| crystal | symmetry | functional | result |
|---|---|---|---|
| CdZnO$_2$ | Pna2$_1$, No. 33 | r²SCAN | unit cell volume (16 atoms) 221.8 Å³ |
| CuZn$_2$InS$_4$ | I$\bar{4}$, No. 82 | HSE06 | volume of the unit cell (Z = 2) 331.5 Å³ |
| NbRh$_3$Pd$_2$ | R3m, No. 160 | r²SCAN | unit-cell volume (hexagonal axes) 1053 Å³; number of formula units Z 12; volume per atom 14.62 Å³ |
| beta′-AgZn | Pm-3m | r2SCAN+D3(BJ) | cell volume V (Z = 1) 30.40 Å³ |